Formula; Symmetry; Method; Result
CuAg2Zn4; P1; DFT-r2SCAN; bulk resistivity times mean free path along the axis where the product is largest 12.5 ×10⁻¹⁶ Ω m²
orthorhombic intermetallic SrInBi4; No. 63; r²SCAN+rVV10; bulk resistivity times mean free path along the axis where the product is largest 23.2 ×10⁻¹⁶ Ω m²
monoclinic intermetallic La2Ru2Zn3; No. 12; DFT-r2SCAN; bulk resistivity times mean free path along the axis where the product is largest 36.7 ×10⁻¹⁶ Ω m²
rhombohedral intermetallic MgAu12Zn6; No. 148; DFT-r2SCAN; bulk resistivity times mean free path along the axis where the product is largest 13.2 ×10⁻¹⁶ Ω m²
hexagonal Ti5Si3C; No. 193; DFT-r2SCAN; bulk resistivity times mean free path along the axis where the product is largest 21.1 ×10⁻¹⁶ Ω m²
tetragonal intermetallic VFe5Al4; No. 123; DFT-r2SCAN; "bulk resistivity times mean free path along the axis where the product is largest 51.0 ×10⁻¹⁶ Ω m²; degree of spin polarization of the current -43 %"
tetragonal RbCu4Se3 (rubidium copper selenide); No. 123; DFT-r2SCAN; bulk resistivity times mean free path along the axis where the product is largest 131 ×10⁻¹⁶ Ω m²
SrLa2Rh4As4; Pmmm; DFT-r2SCAN; bulk resistivity times mean free path along the axis where the product is largest 53.3 ×10⁻¹⁶ Ω m²
CaFeP; P4/nmm; r²SCAN+rVV10; "bulk resistivity times mean free path along the axis where the product is largest 868 ×10⁻¹⁶ Ω m²; degree of spin polarization of the current 7 %"
Y3BiSe2; P-3m1; r²SCAN+rVV10; bulk resistivity times mean free path along the axis where the product is largest 36.0 ×10⁻¹⁶ Ω m²
monoclinic intermetallic Ta3Nb6Rh; No. 11; DFT-r2SCAN; bulk resistivity times mean free path along the axis where the product is largest 12.5 ×10⁻¹⁶ Ω m²
monoclinic intermetallic Ca2Cu2Zn3; No. 12; DFT-r2SCAN; bulk resistivity times mean free path along the axis where the product is largest 18.1 ×10⁻¹⁶ Ω m²
La4MgZn; P4/mmm; DFT-r2SCAN; "bulk resistivity times mean free path along the axis where the product is largest 33.0 ×10⁻¹⁶ Ω m²; degree of spin polarization of the current 21 %"
hexagonal LaRh6SiSb3; No. 187; DFT-r2SCAN; bulk resistivity times mean free path along the axis where the product is largest 18.9 ×10⁻¹⁶ Ω m²
Y4SbTe2Se; P2/m; r²SCAN+rVV10; bulk resistivity times mean free path along the axis where the product is largest 30.3 ×10⁻¹⁶ Ω m²
monoclinic Y2RuGeSi; No. 12; DFT-r2SCAN; "bulk resistivity times mean free path along the axis where the product is largest 46.8 ×10⁻¹⁶ Ω m²; degree of spin polarization of the current 33 %"
BaMg5Cu2; Immm; DFT-r2SCAN; bulk resistivity times mean free path along the axis where the product is largest 16.0 ×10⁻¹⁶ Ω m²
orthorhombic Zr3Se (zirconium selenide); No. 62; DFT-r2SCAN; bulk resistivity times mean free path along the axis where the product is largest 29.7 ×10⁻¹⁶ Ω m²
tetragonal intermetallic MoPd3Cu2; No. 123; DFT-r2SCAN; bulk resistivity times mean free path along the axis where the product is largest 10.9 ×10⁻¹⁶ Ω m²
rhombohedral Np6PuN12 (neptunium plutonium nitride); No. 148; DFT-r2SCAN; "bulk resistivity times mean free path along the axis where the product is largest 113 ×10⁻¹⁶ Ω m²; degree of spin polarization of the current 100 %"
tetragonal SrCu9Si4 (strontium copper silicide); No. 140; DFT-r2SCAN; bulk resistivity times mean free path along the axis where the product is largest 51.2 ×10⁻¹⁶ Ω m²
orthorhombic intermetallic BaZn3; No. 59; DFT-r2SCAN; bulk resistivity times mean free path along the axis where the product is largest 51.2 ×10⁻¹⁶ Ω m²
orthorhombic intermetallic Ag3ZnAl2; No. 74; DFT-r2SCAN; bulk resistivity times mean free path along the axis where the product is largest 14.5 ×10⁻¹⁶ Ω m²
YSc4In15; P4/mmm; DFT-r2SCAN; bulk resistivity times mean free path along the axis where the product is largest 12.8 ×10⁻¹⁶ Ω m²